DFT results

r²SCAN run on triclinic BaLaZnRuO6 (P1, no. 1) finished: unit cell volume = 127.9 Å³, number of formula units Z = 1
GGA-PBE run on V4GaS8 (F-43m) finished: cell volume (Z = 4) = 920.4 Å³
HSE run on trigonal Cs2RhF6 (P-3m1, no. 164) finished: volume of the unit cell = 175.7 Å³, number of formula units Z = 1
GGA-PBE run on Rb3LuBr6 (R-3c) finished: unit cell volume (hexagonal axes) = 2502 Å³, number of formula units Z = 6, volume per atom = 41.70 Å³
r2SCANh run on SrCu2SiSe4 (P21212) finished: unit-cell volume (16 atoms) = 374.6 Å³
r2SCAN+D3 run on monoclinic YSb3F12 (Cm, no. 8) finished: unit-cell volume (32 atoms) = 486.1 Å³
GGA-PBEsol run on orthorhombic HfNb2Si6 (C222, no. 21) finished: unit cell volume (18 atoms) = 267.4 Å³
GGA-PBEsol run on monoclinic Ba2CdO3 (C2/c, no. 15) finished: unit cell volume (Z = 8) = 897.0 Å³
r2SCAN+rVV10 run on monoclinic AgHg4O4I (Cc, no. 9) finished: unit-cell volume (40 atoms) = 787.6 Å³
PET-OMat-S (machine-learned potential) run on monoclinic Sr2PtLi (Cm, no. 8) finished: unit cell volume = 262.3 Å³, number of atoms in the cell = 8
r²SCAN run on Ag2Pd3Zn (P4/mmm) finished: unit-cell volume = 92.06 Å³, number of formula units Z = 1
GGA-PBE run on rutile MoO2 (P42/mnm) finished: unit-cell volume = 69.66 Å³, number of formula units Z = 2
r2SCANh run on cubic Ga26BiAs27 (F-43m, no. 216) finished: unit cell volume (Z = 4) = 4981 Å³, volume per atom = 23.06 Å³
r²SCAN run on tetragonal MgFeIr (P4mm, no. 99) finished: cell volume (6 atoms) = 85.74 Å³
PET-OMAD-S (machine-learned potential) run on monoclinic MgZnW2O8 (P2, no. 3) finished: unit cell volume = 131.5 Å³, number of atoms in the cell = 12, volume per atom = 10.96 Å³
r²SCAN run on orthorhombic SrSc2S4 (Cmcm, no. 63) finished: unit cell volume (28 atoms) = 610.7 Å³
HSE run on AsPO4 (P1) finished: conventional cell volume (6 atoms) = 82.68 Å³, volume per atom = 13.78 Å³
PET-MAD-S 1.6 (machine-learned potential) run on monoclinic Ga4Se5S (Cm, no. 8) finished: unit-cell volume = 544.2 Å³, number of formula units Z = 2, volume per atom = 27.21 Å³
r2SCAN+rVV10 run on orthorhombic Mn3Zn2Al (Cmmm, no. 65) finished: unit cell volume = 162.6 Å³, number of atoms in the cell = 12
r²SCAN run on orthorhombic In2GaAlSb4 (Pmm2, no. 25) finished: unit cell volume = 256.6 Å³, number of formula units Z = 1
rVV10 run on hexagonal GeSb2Te4 (R-3m, no. 166) finished: unit-cell volume (hexagonal axes) = 682.5 Å³, number of atoms in the cell = 21
PBE+D3(BJ) run on BiSeI (Pnma) finished: cell volume V = 383.4 Å³, number of formula units Z = 4
r²SCAN run on tetragonal Gd2CrN2H2 (I4/mmm, no. 139) finished: unit cell volume = 160.7 Å³, number of atoms in the cell = 14, volume per atom = 11.48 Å³
r²SCAN run on monoclinic Sc4Ga3Si5 (Cm, no. 8) finished: unit cell volume (Z = 2) = 415.9 Å³, volume per atom = 17.33 Å³